{"compound": "ordered Hf0.25Zr0.75O2", "space_group": "No. 115", "method": "DFT (PBE)", "unit cell volume (12 atoms) [Å³]": 137.6}
{"compound": "CaZn2PAs", "space_group": "No. 10", "method": "DFT (PBE)", "unit cell volume [Å³]": 112.3, "number of atoms in the cell": 5, "volume per atom [Å³]": 22.46}
{"compound": "Li3Pb intermetallic", "space_group": "No. 225", "method": "DFT (PBEsol)", "cell volume [Å³]": 288.6, "number of formula units Z": 4, "volume per atom [Å³]": 18.04}
{"compound": "ordered Ag2CdSi0.5Ge0.5S4", "space_group": "No. 6", "method": "PET-OMAD-S+D3(BJ) (machine-learned potential)", "cell volume (16 atoms) [Å³]": 338.2}
{"compound": "WSn2", "space_group": "I4/mcm", "method": "DFT (PBEsol)", "volume of the conventional unit cell (Z = 4) [Å³]": 245.1}
{"compound": "cesium manganese antimonide CsMnSb", "space_group": "No. 129", "method": "DFT (PBEsol)", "unit-cell volume [Å³]": 191.1, "number of atoms in the cell": 6}
{"compound": "gold aluminum silicide Au2Al6Si", "space_group": "No. 189", "method": "DFT (PBEsol)", "volume of the conventional unit cell (9 atoms) [Å³]": 149.8}
{"compound": "TbCrO4", "space_group": "I41/amd", "method": "r2SCAN+U", "volume of the conventional unit cell [Å³]": 318.7, "number of formula units Z": 4, "volume per atom [Å³]": 13.28}